Calculated properties

Ni6ZnAl (No. 123) by r2SCAN meta-GGA => density of states at the Fermi energy 0.57 per eV per atom
Sc5Cu2Sb (No. 140) by r2SCAN meta-GGA => mean Sc Bader volume 13.7 Å3, mean Cu Bader volume 26.9 Å3, mean Sb Bader volume 39.2 Å3
Y3NiB7 (No. 63) by r2SCAN meta-GGA => unscreened free-carrier plasma energy ħω_p 2.58 eV, minimum Drude plasma frequency over polarization directions 1.84 eV, energy of the lowest plasmon mode 17.98 eV, opaque-surface solar absorptance α_sol 53 %, daylight transmission at 10 nm thickness 33 %, hyperbolic spectral bandwidth Δ(ħω) 0.00 eV
In6P3AsSb2 (Pm), neutral In vacancy (site 4 of 6), 24-atom cell by HSE06 hybrid DFT => calculated E_LUMO − E_HOMO 0.000 eV, total spin moment per cell 1.001 Bohr magnetons, maximum spin magnetic moment on a single atom 0.142 Bohr magnetons
ScGa3–AlSb (001) interface by r2SCAN meta-GGA => specific interface energy γi 0.39 J m-2
SrAu2O4 (No. 88) by r2SCAN meta-GGA => max. phonon frequency 674 cm-1, frequency of the highest longitudinal optical (LO) mode at the Γ point 674 cm-1, phonon band center 325 cm-1, Debye temperature from the mean phonon frequency 624 K, widest gap in the phonon density of states 90 cm-1, vibrational zero-point energy 60.5 meV per atom
CoFe3Te4 (No. 10) by r2SCAN meta-GGA => ΔEf 0.0 eV per atom
magnesium indium sulfide (No. 2) by r2SCAN+rVV10 => energy above the convex hull 24 meV per atom, cohesive energy per atom 3.81 eV per atom, density ρ 3.82 g/cm3; vs experiment: MgIn2S4 (spinel, Fd-3m): density = 4.132 g/cm³ (X-ray density)